According to r2SCAN+U shifted to the HSE06 gap, tetragonal Sr2MnO3F (space group P4/nmm, No. 129) has a direct absorption onset at α = 1 μm⁻¹ of 3.55 eV, a theoretical energy difference ΔE (absorption onset minus band gap) of 0.76 eV, a direct absorption onset at α = 10 μm⁻¹ of 4.25 eV, a direct absorption coefficient at 589 nm of 0.00 per μm and a theoretical maximum power conversion efficiency of a 0.5 μm thick solar cell from direct absorption of 1.3 %.
According to r2SCAN and r2SCAN+rVV10, Sr3BiP (space group Pnma) has an ε_s of 17.6.
According to HSE, orthorhombic BaCuScS3 (space group Cmcm, No. 63) has an optical permittivity ε_opt of 6.23, a real part of the refractive index of 2.50, a double refraction of 0.205, an electronic zero-frequency reflectivity R(0) of 0.183 and an electronic polarizability α_e of 19.5 Å³ per formula unit.
According to MACE-MPA-0 (machine-learned potential), orthorhombic YScPt4Zn6 (space group Immm, No. 71) has a modulus of rigidity (Hill average) of 48.91 GPa, a modulus of elasticity (Hill average) of 129.1 GPa, a maximum phonon frequency at Γ (simulation cell) of 233.7 cm-1, a mixing energy relative to ScPt2Zn3 and YPt2Zn3 in the P6/mmm structure of 3.697 meV per atom, a Hill-averaged Poisson ratio of 0.320 and an aggregate compressional wave velocity V_P of 4.159 km/s.
According to r²SCAN, the (010) triclinic Zr6CuO surface (space group P-1, No. 2) has a surface formation energy of 1.68 J m-2.
According to r2SCAN+rVV10, Cr(N2H5)2(SO4)2 (space group P-1) has an average volume of chromium atoms by Bader partitioning of 10.6 Å^3, an average volume of nitrogen atoms by Bader partitioning of 11.2 Å^3, an average volume of hydrogen atoms by Bader partitioning of 2.5 Å^3, an average volume of sulfur atoms by Bader partitioning of 3.6 Å^3 and an average volume of oxygen atoms by Bader partitioning of 15.5 Å^3.
According to r²SCAN, tetragonal PrIrP (space group I41md, No. 109) has a real part of the dielectric function at 633 nm of 3.6 and an imaginary dielectric function ε_2(633 nm) of 17.
According to HSE, the (100) tetragonal Pt2Ni surface (space group I4/mmm, No. 139) (thickness t = 5.4 Å) (remark: doubtful: it includes the strain energy of another functional's geometry) has a surface formation energy of 1.86 J m-2.
At the r2SCAN+D3(BJ) level, the V_O^{0} defect (site 2 of 3) in monoclinic K2LiBO3 (space group C2, No. 5) (cell size N_atoms = 28) shows a theoretical largest E_g near the Fermi energy of 2.483 eV and a theoretical electronic gap between occupied and empty levels of 2.483 eV.
According to HSE, MgTiF6 (space group Fm-3m) has a theoretical E_g of 6.86 eV.
At the r²SCAN level, orthorhombic V3Rh2Pd3 (space group Immm, No. 71) shows a V 3d PDOS at E_F (states/eV/V atom) of 1.15, a Rh 4d PDOS at E_F (states/eV/Rh atom) of 0.51 and a Pd 4d PDOS at E_F (states/eV/Pd atom) of 0.29.
At the r2SCAN+rVV10 level, triclinic C13H10Br2FNO (space group P-1, No. 2) shows an average volume per atom of 11.7 Å³ per atom.
At the r2SCAN+rVV10 with HSE06 band edges level, a cubic YB6(111)/trigonal HfSe2(0001) Schottky contact (remark: this method failed a lab check: a barrier's change between two metals on one substrate) shows a Schottky barrier Φ_n of 0.19 eV and a Schottky barrier Φ_p of 0.81 eV.
According to r²SCAN, tetragonal PrFe2Si2 (space group I4/mmm, No. 139) has a CIELAB lightness of 71, a CIELAB a* of 1, a b* coordinate in CIELAB colour space of 2 and a C* of 2.
At the HSE level, cubic Cs2KCuCl6 (space group Fm-3m, No. 225) shows a theoretical E_g of 1.89 eV.
At the r²SCAN level, tetragonal V4W3Mo4 (space group I4/mmm, No. 139) shows a DOS(E_F) of 0.56 per eV per atom.
At the HSE level, a configurationally random alloy of SrW0.5Cr0.5O4 (space group I41/a, No. 88) shows a theoretical E_g of 4.12 eV.
According to HSE, the (100) tetragonal CaScTiPt2 surface (space group I-4m2, No. 119) (thickness t = 6.6 Å) has an electron work function of 3.61 eV.
At the r2SCAN+U shifted to the HSE06 gap level, monoclinic Mo2(PO4)(P2O7) (space group C2, No. 5) shows a RI at 589 nm (vibration direction 10° from a) of 1.70, a refractive index n_b at 589 nm of 1.75 and a 589 nm index of refraction with vibration direction nearly normal to (001) of 2.33.
At the r²SCAN level, cubic Sc6Ni7Zn16 (space group Fm-3m, No. 225) shows a bulk elastic modulus of 118 GPa.
According to r2SCAN with HSE06 band edges, the La_Ca defect in tetragonal Ca2GeSiN4 (space group I-4, No. 82) (2a site at (0, 0, 0)) (remark: further charges may be stable) has a zero-phonon line (ZPL) for hole capture at q = -3 of 3.95 eV, a lattice relaxation energy for hole capture by the -3 charge state of 0.96 eV, an average phonon energy for hole capture in charge state -3 of 49 meV, a Huang–Rhys factor (lower bound) for hole capture in the -3 charge state of 19.4, a classical barrier height E_b for nonradiative h⁺ capture at q = -3 of 2.33 eV and an emission peak energy for radiative hole capture in charge state -3 of 2.99 eV.
At the r²SCAN level, tetragonal CrRh4AuGa2 (space group P4/mmm, No. 123) shows an average partial charge on chromium by Bader partitioning of 1.03 e, an average partial charge on rhodium by Bader partitioning of -0.45 e, an average partial charge on gold by Bader partitioning of -0.42 e and an average partial charge on gallium by Bader partitioning of 0.60 e.
At the HSE level, the Sb_Al defect in cubic Ga7AlSb8 (space group F-43m, No. 216) (remark: further charges may be stable) shows a zero-phonon line (ZPL) for hole capture at q = +1 of 0.49 eV, a lattice relaxation energy for hole capture by the +1 charge state of 0.11 eV, an average phonon energy for hole capture in charge state +1 of 19 meV, a Huang–Rhys factor (lower bound) for hole capture in the +1 charge state of 5.9, a classical barrier height E_b for nonradiative h⁺ capture at q = +1 of 0.32 eV and an emission peak energy for radiative hole capture in charge state +1 of 0.38 eV.
According to HSE, monoclinic C16H12Cl2OS (space group P21, No. 4) has a theoretical E_g of 2.15 eV.